First-principles data

formula  symmetry  method  result
orthorhombic sodium tetrachloromercurate(II) (Na2HgCl4)  Cmmm  PET-OMAD-S+D3(BJ) (machine-learned potential)  cell volume V 328.8 Å³; number of atoms in the cell 14; volume per atom 23.48 Å³
body-centered cubic platinum  -  GGA-PBE  unit-cell volume 31.52 Å³; number of atoms in the cell 2; volume per atom 15.76 Å³
monoclinic HfTiMo2  P2/m  BLYP  conventional cell volume 71.30 Å³; number of formula units Z 1
paraelectric RDP  I-42d  optB86b-vdW  volume of the conventional unit cell 412.8 Å³; number of atoms in the cell 32; volume per atom 12.90 Å³
orthorhombic BST50 (BaSrTi2O6)  Amm2  r2SCAN+rVV10  volume of the conventional unit cell (20 atoms) 246.2 Å³; volume per atom 12.31 Å³
hexagonal LiICl2  P63/mmc  r²SCAN  cell volume 219.0 Å³; number of atoms in the cell 8; volume per atom 27.38 Å³
orthorhombic La3In2  Immm  HSE  cell volume 324.2 Å³; number of atoms in the cell 10
Tb5NiPb3  P63/mcm  r²SCAN  volume of the unit cell 488.0 Å³; number of formula units Z 2
Pt5InGe  P4/mmm  r²SCAN  volume of the conventional unit cell (7 atoms) 114.4 Å³
tetragonal Cs6Au4BrCl  I4/mmm  PET-MAD-S 1.6 (machine-learned potential)  cell volume (24 atoms) 922.0 Å³; volume per atom 38.42 Å³
Rh3PtIn4  I4/mmm  r²SCAN  cell volume V 268.2 Å³; number of atoms in the cell 16; volume per atom 16.76 Å³
orthorhombic Fe3InPb2  Cmmm  r²SCAN  unit cell volume 239.5 Å³; number of formula units Z 2
monoclinic Ag3InBi2O6  C2/m  GGA-PBE  unit-cell volume 423.6 Å³; number of formula units Z 2
V3GeC  Cmcm  r²SCAN  conventional cell volume 237.8 Å³; number of atoms in the cell 20
Ga3PAsSb  Cm  HSE  volume of the conventional unit cell (24 atoms) 575.6 Å³
WN  P63/mmc  GGA-PBEsol  volume of the unit cell (4 atoms) 39.87 Å³